| crystal | symmetry | method | result |
|---|---|---|---|
| Co | Fd-3m | LDA | conventional cell volume 251.8 Å³; number of atoms in the cell 24 |
| Au2Na4SbAs | Amm2 | r²SCAN | unit cell volume 385.1 Å³; number of formula units Z 2; volume per atom 24.07 Å³ |
| AgPtZr4 | P4/mmm | EAM (force field) | volume of the conventional unit cell 127.2 Å³; number of formula units Z 1 |
| SnPb3Se3Te | R3m | HSE06 | unit-cell volume (hexagonal axes, Z = 3) 722.5 Å³; volume per atom 30.10 Å³ |
| niter (KNO3) | - | HSEsol | unit cell volume 310.6 Å³; number of atoms in the cell 20 |
| NbZrHfGeO8 | I-4 | PBEsol | conventional cell volume (24 atoms) 254.6 Å³; volume per atom 10.61 Å³ |
| Cu7Mo3Ti3 | R3m | PBEsol | cell volume V (hexagonal axes) 512.4 Å³; number of atoms in the cell 39; volume per atom 13.14 Å³ |
| K3Au3As2 | R-3m | PBEsol+D3 | volume of the unit cell (hexagonal axes, Z = 3) 611.5 Å³ |
| TiFeInO4 | Imma | PBE+U | volume of the conventional unit cell 352.2 Å³; number of formula units Z 4; volume per atom 12.58 Å³ |
| AgNiPt8 | P2/m | PET-OMat-S (machine-learned potential) | cell volume (Z = 1) 153.5 Å³ |
| WScMg2O6 | R3 | PBEsol | cell volume (hexagonal axes) 325.3 Å³; number of formula units Z 3 |
| MoRuRhAl | P4mm | PBEsol | unit cell volume 54.97 Å³; number of formula units Z 1 |
| CuRbSe | F-43m | r²SCAN | unit cell volume 349.5 Å³; number of formula units Z 4 |
| ZnLiSbS4 | I-4 | r2SCAN+rVV10 | unit cell volume (Z = 2) 322.4 Å³; volume per atom 23.03 Å³ |
| ordered Ba0.75Sr0.25GaSi | P-6m2 | HSE06 | unit cell volume 313.3 Å³; number of atoms in the cell 12 |
| Cd3Ba4Li2As6 | Cmcm | r2SCAN+rVV10 | unit-cell volume (60 atoms) 1601 Å³ |
| LaSeO | Cmce | HSE06 | volume of the unit cell (Z = 8) 500.1 Å³; volume per atom 20.84 Å³ |
| Mo4TiHf3N4 | I4mm | MACE-MPA-0 (machine-learned potential) | volume of the unit cell 309.2 Å³; number of formula units Z 2 |
| NbScC2 | R-3m | MACE-MPA-0 (machine-learned potential) | cell volume (hexagonal axes) 143.6 Å³; number of formula units Z 3; volume per atom 11.97 Å³ |
| ZrHfSe2Te2 | P2/m | rVV10 | unit cell volume 173.1 Å³; number of formula units Z 1 |
| GaNi8 | I4/mmm | r2SCAN+rVV10 | volume of the unit cell 191.6 Å³; number of formula units Z 2 |
| BiInY6C2 | Fm-3m | LDA | unit cell volume 887.5 Å³; number of atoms in the cell 40 |
| Au4MgCa | F-43m | r²SCAN | unit cell volume (24 atoms) 483.4 Å³; volume per atom 20.14 Å³ |
| HfPbN2O8 | P-3 | r²SCAN | unit cell volume (Z = 1) 139.1 Å³; volume per atom 11.59 Å³ |